DFT results

| Crystal | Space group | Method | Result |
|---|---|---|---|
| VMnPd6 | #123 | DFT-PBEsol | current-weighted MFP at room temperature 8.3 nm; current spin polarisation magnitude abs(P) 0.0 % |
| Cr2TiS4 | #12 | DFT-PBEsol | current-weighted MFP at room temperature 3.7 nm; conductivity spin polarization (σ_maj − σ_min)/(σ_maj + σ_min) 2 % |